{"formula": "C15H19AuClN3O", "sg": "P-1", "xc": "r2SCAN+rVV10", "2p orbital population per N atom (occupied states)": 3.2, "centroid of the occupied N 2p PDOS (E_VBM = 0) [eV]": -5.44, "1s orbital population per H atom (occupied states)": 0.7, "centroid of the occupied H 1s PDOS (E_VBM = 0) [eV]": -5.01, "5d orbital population per Au atom (occupied states)": 9.5, "centroid of the occupied Au 5d PDOS (E_VBM = 0) [eV]": -1.85}